Calculated properties

According to r²SCAN, cesium tantalum molybdenum oxide (CsTaMoO₆) (space group Imma) has an E above hull of 0.0 meV per atom, a cohesive energy of 6.07 eV atom⁻¹, a theoretical density of 6.00 g/cm3 and a ΔEf with SOC of -2.589 eV atom⁻¹.
According to r²SCAN, InGaAs₂(001) covered by Ni₃Si has an interfacial energy γ of 1.37 J/m2.
At the r²SCAN level, the (100) surface of Rb2NiBr5 (space group I4mm) (7.4 Å film) shows a CBM depth below vacuum of 5.76 eV.
At the r2SCAN+rVV10 level, francium rhodium oxide (Fr₄RhO₄) (space group C2/m) shows an electron occupation of the 4d subshell per rhodium atom of 7.0, an occupied Rh 4d band center relative to the valence band maximum of -3.23 eV, an electron occupation of the 2p subshell per oxygen atom of 5.1 and an occupied O 2p band center relative to the valence band maximum of -2.03 eV.
At the r²SCAN level, Ge2O3F2 (space group P-1) shows an electron occupation of the 2p subshell per fluorine atom of 5.6 and an occupied F 2p band center relative to the valence band maximum of -4.59 eV.
At the r2SCAN+rVV10 shifted to the HSE06 gap level, BiCdSe₂Br (space group C2/m) shows a calculated absorption onset relative to the band gap of 0.51 eV, a direct-transition absorption onset at α = 10 × 10⁴ cm⁻¹ of 2.76 eV, a linear absorption coefficient (direct transitions, 589 nm) of 0.029 per μm and an ideal solar cell efficiency η (thickness L = 0.5 μm, direct absorption) of 10.6 %.
At the r²SCAN level, the (0001) surface of Sr3GaN3 (space group P63/m) (ending in Sr3GaN3 over Sr3GaN3) shows a Δz of surface Sr (positive away from the slab center) of -0.06 angstrom, a Δz of surface Ga (positive away from the slab center) of 0.08 angstrom and a Δz of surface N (positive away from the slab center) of -0.08 angstrom.
According to HSE, copper tin telluride (Cu₂SnTe₂) (space group C2/c) has a calculated smallest direct band-gap energy Eg,dir of 0.49 eV, a calculated electronic band gap Eg with SOC included of 0.37 eV and a calculated smallest direct gap including spin–orbit coupling (SOC) of 0.47 eV.
At the r²SCAN level, Li₂Zn₃P₂H₂ (space group P4₂/nmc) shows a formation enthalpy of -0.29 eV atom⁻¹.
According to r2SCAN+U, NiAl2GeO6 (space group R3) (at 300 K) has a frequency below which phonons contribute 50% of κL of 97 1/cm and a frequency below which phonons contribute 90% of κL of 193 1/cm.
According to r2SCAN with HSE06 band edges, the point defect F_O in cesium bismuth molybdenum oxide (Cs₅BiMo₄O₁₆) (space group C2/c) (frac. coords [0.2, 0.44, 0.49], Wyckoff symbol 8f) has a (0/1+) donor level above the valence band of 3.56 eV, a (0/1+) donor level below the conduction band of 1.31 eV, a (1-/0) acceptor level above the valence band of 4.35 eV and a (1-/0) acceptor level below the conduction band of 0.52 eV.
According to HSE06 with spin–orbit coupling, Cu2SiSeS2 (space group Imm2) has an undoped thermopower at 600 K with ∇T along a of -483 uV/K, an undoped thermopower at 900 K with ∇T along a of -393 uV/K, an intrinsic Seebeck coefficient along the b axis at 600 K of -1126 uV/K, an intrinsic Seebeck coefficient along the b axis at 900 K of -730 uV/K, a Seebeck coefficient Sc of the undoped material at 600 K of 459 uV/K and a Seebeck coefficient Sc of the undoped material at 900 K of 338 uV/K.